When S on O's site in amorphous Y2O3 is calculated with HSE (remark: this method missed its lab check; a learned potential made the glass), the SD of vertical charge transition level from E_VBM across defect sites (q: +2 → +1) is 0.29 eV, the SD of vertical charge transition level from E_VBM across defect sites (q: +1 → 0) is 0.59 eV and the SD of vertical charge transition level from E_VBM across defect sites (q: 0 → +1) is 0.17 eV. We ran r²SCAN on Co2RhIr3 intermetallic (R-3m) and found that its minimum Co–Ir interatomic distance is 2.58 Å and its minimum Co–Rh interatomic distance is 2.58 Å. We ran PBEsol+DMFT on CrB-type vanadium monoboride and found that its largest long-lived d-shell local moment in the paramagnetic state is 0.060 μ_B, its max. instantaneous d moment is 1.765 μ_B and its quasiparticle mass enhancement is 1.178. When the calcium scandium germanide CaScGe (P4/nmm) is calculated with r²SCAN, the mean energy for a set of vacant lattice sites is 1.67 eV.